DFT results

Within DFT (r2SCAN), Zr6IrIn (R-3) is found to have an ε2 at 3 eV excluding the intraband (Drude) term of 14 and an ε2 at 5 eV excluding the intraband (Drude) term of 9.4. Er3Ni6Si2 (Im-3m) was studied in DFT (r2SCAN), where its ε2 at 0.5 eV excluding the intraband (Drude) term equals 88, its ε2 at 0.75 eV excluding the intraband (Drude) term equals 62, its ε2 at 1 eV excluding the intraband (Drude) term equals 28, its ε2 at 1.25 eV excluding the intraband (Drude) term equals 21, its ε2 at 1.5 eV excluding the intraband (Drude) term equals 33 and its ε2 at 2 eV excluding the intraband (Drude) term equals 27. Ba2Au6InGe (C2/m) was studied in DFT (r2SCAN), where its ε2 at 0.5 eV excluding the intraband (Drude) term equals 74, its ε2 at 0.75 eV excluding the intraband (Drude) term equals 51, its ε2 at 1 eV excluding the intraband (Drude) term equals 40, its ε2 at 1.25 eV excluding the intraband (Drude) term equals 30, its ε2 at 1.5 eV excluding the intraband (Drude) term equals 21 and its ε2 at 2 eV excluding the intraband (Drude) term equals 13. Within DFT (r2SCAN), La3Pd5Ge (Imma) is found to have an ε2 at 0.5 eV excluding the intraband (Drude) term of 66, an ε2 at 0.75 eV excluding the intraband (Drude) term of 49, an ε2 at 1 eV excluding the intraband (Drude) term of 32, an ε2 at 1.25 eV excluding the intraband (Drude) term of 24, an ε2 at 1.5 eV excluding the intraband (Drude) term of 20 and an ε2 at 2 eV excluding the intraband (Drude) term of 17. La6Mg23 (Fm-3m) was studied in DFT (r2SCAN), where its ε2 at 0.5 eV excluding the intraband (Drude) term equals 76, its ε2 at 0.75 eV excluding the intraband (Drude) term equals 77, its ε2 at 1 eV excluding the intraband (Drude) term equals 51, its ε2 at 1.25 eV excluding the intraband (Drude) term equals 46, its ε2 at 1.5 eV excluding the intraband (Drude) term equals 37 and its ε2 at 2 eV excluding the intraband (Drude) term equals 17. HfTa5 (Cmmm) was studied in DFT (r2SCAN), where its ε2 at 3 eV excluding the intraband (Drude) term equals 12 and its ε2 at 5 eV excluding the intraband (Drude) term equals 14. Ca4PtAg (P4/mmm) was studied in DFT (r2SCAN), where its ε2 at 3 eV excluding the intraband (Drude) term equals 1.1 and its ε2 at 5 eV excluding the intraband (Drude) term equals 3.7. Within DFT (r2SCAN), Y3PtAl3 (C2/m) is found to have an ε2 at 3 eV excluding the intraband (Drude) term of 8.1 and an ε2 at 5 eV excluding the intraband (Drude) term of 8.6. Within DFT (r2SCAN), Sc4Cu2AgAl (R-3m) is found to have an ε2 at 3 eV excluding the intraband (Drude) term of 9.3 and an ε2 at 5 eV excluding the intraband (Drude) term of 9.5. CuFe2Se4 (Fd-3m) was studied in DFT (r2SCAN), where its ε2 at 3 eV excluding the intraband (Drude) term equals 8.6 and its ε2 at 5 eV excluding the intraband (Drude) term equals 3.2. Within DFT (r2SCAN), Nb3Be2 (P4/mbm) is found to have an ε2 at 0.5 eV excluding the intraband (Drude) term of 93, an ε2 at 0.75 eV excluding the intraband (Drude) term of 58, an ε2 at 1 eV excluding the intraband (Drude) term of 37, an ε2 at 1.25 eV excluding the intraband (Drude) term of 30, an ε2 at 1.5 eV excluding the intraband (Drude) term of 26 and an ε2 at 2 eV excluding the intraband (Drude) term of 18. BaAg4Zn4 (I4/m) was studied in DFT (r2SCAN), where its ε2 at 3 eV excluding the intraband (Drude) term equals 5.2 and its ε2 at 5 eV excluding the intraband (Drude) term equals 3.6. Within DFT (r2SCAN), MgIn5 (C2/m) is found to have an ε2 at 0.5 eV excluding the intraband (Drude) term of 209, an ε2 at 0.75 eV excluding the intraband (Drude) term of 108, an ε2 at 1 eV excluding the intraband (Drude) term of 72, an ε2 at 1.25 eV excluding the intraband (Drude) term of 54, an ε2 at 1.5 eV excluding the intraband (Drude) term of 33 and an ε2 at 2 eV excluding the intraband (Drude) term of 13. Within DFT (r2SCAN), SrCa2Al2Ge2 (Immm) is found to have an ε2 at 0.5 eV excluding the intraband (Drude) term of 0.62, an ε2 at 0.75 eV excluding the intraband (Drude) term of 7.3, an ε2 at 1 eV excluding the intraband (Drude) term of 9.0, an ε2 at 1.25 eV excluding the intraband (Drude) term of 9.6, an ε2 at 1.5 eV excluding the intraband (Drude) term of 9.1 and an ε2 at 2 eV excluding the intraband (Drude) term of 15. Within r²SCAN+rVV10, La3IrBiO (P21/m) is found to have an ε2 at 3 eV excluding the intraband (Drude) term of 11 and an ε2 at 5 eV excluding the intraband (Drude) term of 7.6. Within DFT (r2SCAN), Ti2Ru5SiB2 (P4/mbm) is found to have an ε2 at 3 eV excluding the intraband (Drude) term of 26 and an ε2 at 5 eV excluding the intraband (Drude) term of 10. Au8Zn3Al2 (Cmmm) was studied in DFT (r2SCAN), where its ε2 at 3 eV excluding the intraband (Drude) term equals 6.6 and its ε2 at 5 eV excluding the intraband (Drude) term equals 4.3. La2Pt8Si (Amm2) was studied in DFT (r2SCAN), where its ε2 at 0.5 eV excluding the intraband (Drude) term equals 54, its ε2 at 0.75 eV excluding the intraband (Drude) term equals 42, its ε2 at 1 eV excluding the intraband (Drude) term equals 40, its ε2 at 1.25 eV excluding the intraband (Drude) term equals 39, its ε2 at 1.5 eV excluding the intraband (Drude) term equals 34 and its ε2 at 2 eV excluding the intraband (Drude) term equals 24. Within DFT (r2SCAN), LaTaGe3 (P63/mmc) is found to have an ε2 at 3 eV excluding the intraband (Drude) term of 24 and an ε2 at 5 eV excluding the intraband (Drude) term of 12. Within DFT (r2SCAN), Nb3CoAl3Ge2 (P-62m) is found to have an ε2 at 0.5 eV excluding the intraband (Drude) term of 46, an ε2 at 0.75 eV excluding the intraband (Drude) term of 37, an ε2 at 1 eV excluding the intraband (Drude) term of 38, an ε2 at 1.25 eV excluding the intraband (Drude) term of 42, an ε2 at 1.5 eV excluding the intraband (Drude) term of 40 and an ε2 at 2 eV excluding the intraband (Drude) term of 25. Within DFT (r2SCAN), TiNbPd2 (P4/mmm) is found to have an ε2 at 0.5 eV excluding the intraband (Drude) term of 88, an ε2 at 0.75 eV excluding the intraband (Drude) term of 56, an ε2 at 1 eV excluding the intraband (Drude) term of 40, an ε2 at 1.25 eV excluding the intraband (Drude) term of 35, an ε2 at 1.5 eV excluding the intraband (Drude) term of 30 and an ε2 at 2 eV excluding the intraband (Drude) term of 16. Within DFT (r2SCAN), PdZn2In (Cmcm) is found to have an ε2 at 0.5 eV excluding the intraband (Drude) term of 93, an ε2 at 0.75 eV excluding the intraband (Drude) term of 50, an ε2 at 1 eV excluding the intraband (Drude) term of 34, an ε2 at 1.25 eV excluding the intraband (Drude) term of 25, an ε2 at 1.5 eV excluding the intraband (Drude) term of 20 and an ε2 at 2 eV excluding the intraband (Drude) term of 17. Within DFT (r2SCAN), Ti4C2P (Cmcm) is found to have an ε2 at 3 eV excluding the intraband (Drude) term of 16 and an ε2 at 5 eV excluding the intraband (Drude) term of 10. Within DFT (r2SCAN), Sr3Mg7Ge4 (C2/m) is found to have an ε2 at 0.5 eV excluding the intraband (Drude) term of 20, an ε2 at 0.75 eV excluding the intraband (Drude) term of 20, an ε2 at 1 eV excluding the intraband (Drude) term of 23, an ε2 at 1.25 eV excluding the intraband (Drude) term of 17, an ε2 at 1.5 eV excluding the intraband (Drude) term of 25 and an ε2 at 2 eV excluding the intraband (Drude) term of 20.